Simulation summary

C3Sc2Ti2 [C2/m, No. 12] by DFT (r2SCAN) -> second-order elastic constant C44 103 GPa, second-order elastic constant C55 107 GPa, second-order elastic constant C66 109 GPa, second-order elastic constant C15 -5.7 GPa, second-order elastic constant C25 -2.2 GPa, second-order elastic constant C35 14.1 GPa
RuTiV2 [Immm, No. 71], Ti–V antisite pair, charge: 0 by DFT (r2SCAN) -> total energy change on exchanging the positions of two nearby atoms 0.38 eV
Ag3F7Zr [Cm, No. 8], conduction-band electrons by HSE06+SOC -> maximum S²σ/τ at 300 K 3.5 ×10¹⁰ W/(m K² s), maximum S²σ/τ at 600 K 9.6 ×10¹⁰ W/(m K² s), maximum S²σ/τ at 900 K 17 ×10¹⁰ W/(m K² s)
CrF6Sr [Fm-3m, No. 225] by SCAN+rVV10 -> formation energy per atom -3.27 eV atom⁻¹
ZnZr2F11 [C2/c] by DFT (r2SCAN) -> energy above the ground-state hull 80 meV per atom, E_coh 4.98 eV atom⁻¹, calculated density 3.99 g/cm^3
InGaAsP [R3m], at 600 K by r2SCAN+rVV10 -> median free path ℓ of the phonons that carry heat 110 nm, median speed of heat-carrying phonons 2.5 km/s, median lifetime of heat-carrying phonons 44 ps
Bi2PbS2Te2 [R-3m, No. 166] by r2SCAN+SOC -> r2SCAN+SOC band gap 0.08 eV
MoNb3Ti [Cm, No. 8] by DFT (r2SCAN) -> free-carrier plasma frequency 5.07 eV, square root of the mean-square Fermi velocity 3.90 ×10⁵ m/s, interconnect figure of merit ρλ 8.29 ×10⁻¹⁶ Ω m², ω_p,min 4.64 eV, maximum plasma energy ħω_p 5.34 eV, ρλ along the most favorable axis 7.57 ×10⁻¹⁶ Ω m²
AgBaMg [P-62m, No. 189] by DFT (r2SCAN) -> Re ε_r at 633 nm wavelength -10, Im(ε) at 633 nm 13
As4NbRb7 [Pmn2_1, No. 31] by r2SCAN+SOC -> VB spin splitting 6 meV, α (VB spin splitting) 0.13 eV Å, SOC-induced conduction-band spin splitting 13 meV
delafossite copper(I) ferrite by r2SCAN+U -> paramagnetic Curie temperature θ_p -43 K
Au4HfSc [P4/mmm, No. 123] by DFT (r2SCAN) -> DOS at the Fermi level 0.22 per eV per atom